Compound & Space group & Method & Colour CIELAB (L*) & Colour CIELAB (a*) & Colour CIELAB (b*) & Colour CIELAB (C*) \\
\hline
AgPdPtSb & F$\bar{4}$3m, cubic & DFT-r2SCAN & 72 & -10 & -9 & 14 \\
Sc4IrZn2Al & R-3m & DFT-r2SCAN & 77 & -1 & 7 & 7 \\